DFT results

Within SevenNet-l3i5 (machine-learned potential), ZnHfPtPd (F-43m) (remark: without LO-TO splitting) is found to have a highest zone-center phonon of 138 cm-1.

An oxygen-site vacancy in CaGeSiO5 (C2/c) (crystallographic site 8f, atomic coordinates (0.19, 0.43, 0.91)) was studied in r²SCAN with HSE06 band edges, where its zero phonon line (hole capture at charge 0) equals 3.16 eV, its relaxation energy (hole capture at charge 0) equals 1.78 eV, its mean phonon energy (hole capture at charge 0) equals 49 meV, its classical barrier to nonradiative capture (hole capture at charge 0) equals 0.27 eV, its emission peak if radiative (hole capture at charge 0) equals 1.38 eV and its emission width at 300 K (hole capture at charge 0) equals 0.81 eV.

wolframite-type GaTaO4 (P2/c) was studied in r²SCAN, where its rms displacement at 298 K (O, a) equals 0.069 Å, its rms displacement at 298 K (O, b) equals 0.070 Å and its rms displacement at 298 K (O, c) equals 0.067 Å.

Within r²SCAN, BaAu2In (R-3m) is found to have a mean Bader charge (Ba) of 1.35 e, a mean Bader charge (Au) of -0.90 e and a mean Bader charge (In) of 0.44 e.